r²SCAN+rVV10 run on Fe6AlSnC2 (space group No. 225) finished: net magnetization = 1.13 μB/atom
DFT (r2SCAN) run on Y3Co3Ru (space group No. 63) finished: net magnetization = 0.00 μB/atom
DFT (r2SCAN) run on Fe2CoAl (space group No. 47) finished: net magnetization = 1.57 μB/atom
DFT (r2SCAN) run on Sc2CoZn (space group No. 123) finished: net magnetization = 0.00 μB/atom
DFT (r2SCAN) run on Nb3VMo (space group C2/m) finished: net magnetization = 0.00 μB/atom
DFT-PBEsol run on Mn4Fe2Si3Ge3 (space group No. 44) finished: net magnetization = 0.84 μB/atom
DFT (r2SCAN) run on CaScSn (space group No. 129) finished: net magnetization = 0.33 μB/atom
DFT (r2SCAN) run on Si34B2C35O (space group No. 25) finished: net magnetization = 0.00 μB/atom
optB86b-vdW run on carbon dioxide-V finished: net magnetization = 0.00 μB/atom
hybrid DFT (HSE06) run on CsNdS2 (space group No. 194), +3% biaxial strain in the (0001) plane, other dimensions held finished: net magnetization = 0.75 μB/atom
DFT (r2SCAN) run on barium gallate (space group No. 173) finished: net magnetization = 0.00 μB/atom
DFT (r2SCAN) run on Hf4Rh5Ir (space group No. 12) finished: net magnetization = 0.00 μB/atom